Computed values

HfO$_{2}$ (hafnium oxide) (Pca2$_{1}$, #29), oxygen–titanium complex (O$_{i}$–Ti$_{Hf}$)
functional: hybrid DFT (HSE06)
metastable (−/2−) defect level above the top of the valence band: 1.82 eV
metastable (−/2−) defect level below the bottom of the conduction band: 4.27 eV
metastable (4−/5−) defect level above the top of the valence band: 5.96 eV
metastable (4−/5−) defect level below the bottom of the conduction band: 0.12 eV

β-gallium oxide (C2/m, #12), vacancy–calcium complex (V$_{Ga}$–Ca$_{Ga}$)
functional: hybrid DFT (HSE06)
remark: Ca_Ga–v_Ga(+3) can rearrange into a lower defect; the host may rearrange around Ca_Ga–v_Ga(+3); Ca_Ga–v_Ga can rearrange into a lower defect
metastable (3+/2+) defect level above the top of the valence band: 0.53 eV
metastable (3+/2+) defect level below the bottom of the conduction band: 3.65 eV